- HfO2 (C2/m): G0W0 from r²SCAN, before the exciton one-shot GW bandgap before subtracting the exciton binding energy 6.48 eV
- Dy4O5Se (P-3m1): G0W0 from r²SCAN, before the exciton (remark: 4f levels left out) one-shot GW bandgap before subtracting the exciton binding energy 4.07 eV
- Ba4PtTi3O12 (R-3m): G0W0 from r²SCAN, before the exciton one-shot GW bandgap before subtracting the exciton binding energy 3.39 eV